DFT results

formula & space group & method & result \\
\hline
VAl & Cmmm & DFT (r2SCAN) & volume of the conventional unit cell 56.10 Å³; number of atoms in the cell 4 \\
MgHgPb$_{2}$P$_{4}$ & I$\bar{4}$, #82 & PET-OMAD-S (machine-learned potential) & volume of the conventional unit cell 420.5 Å³; number of formula units Z 2; volume per atom 26.28 Å³ \\
zinc aluminum telluride (ZnAl$_{2}$Te$_{4}$) & P$\bar{4}$2m, #111 & DFT (r2SCAN) & volume of the conventional unit cell 215.5 Å³; number of formula units Z 1 \\
SnSi3O8 & Immm & DFT (r2SCAN) & volume of the conventional unit cell 213.0 Å³; number of formula units Z 2 \\
TiPdSi & Pnma & DFT (r2SCAN) & volume of the conventional unit cell (12 atoms) 176.4 Å³ \\
CrAu3 & Pm-3m & SevenNet-0 (machine-learned potential) & volume of the conventional unit cell 69.79 Å³; number of atoms in the cell 4 \\
Pt$_{3}$Ag$_{2}$ & C2/m, #12 & DFT (PBEsol) & volume of the conventional unit cell (Z = 2) 155.4 Å³ \\
Ca$_{7}$Bi$_{2}$SiO$_{6}$ & Ccce, #68 & DFT (r2SCAN) & volume of the conventional unit cell 1194 Å³; number of formula units Z 4; volume per atom 18.65 Å³ \\
PrNi & Cmcm & vdW-DF-cx & volume of the conventional unit cell (Z = 4) 171.2 Å³; volume per atom 21.40 Å³ \\
Sr$_{2}$MgNiIn$_{6}$ & P$\bar{3}$m1, #164 & DFT (r2SCAN) & volume of the conventional unit cell 263.3 Å³; number of formula units Z 1 \\
Ba$_{2}$Sr$_{2}$Bi$_{3}$SnO$_{12}$ & R3, #146 & r2SCAN+rVV10 & volume of the conventional unit cell (hexagonal axes, 60 atoms) 925.2 Å³ \\
C$_{16}$H$_{24}$B$_{2}$P$_{2}$ & P$\bar{1}$, #2 & rVV10 & volume of the conventional unit cell 409.1 Å³; number of atoms in the cell 44 \\
SrAu$_{2}$Sn$_{2}$ & P4/nmm, #129 & PET-OMAD-S (machine-learned potential) & volume of the conventional unit cell 245.3 Å³; number of atoms in the cell 10 \\
VPd2 & Immm & DFT (r2SCAN) & volume of the conventional unit cell (Z = 2) 86.58 Å³; volume per atom 14.43 Å³ \\
NaFeO2 & C2/m & DFT (PBE) & volume of the conventional unit cell (8 atoms) 86.87 Å³ \\
PbAl$_{2}$SnO$_{6}$ & Imm2, #44 & DFT (PBE) & volume of the conventional unit cell 221.0 Å³; number of formula units Z 2 \\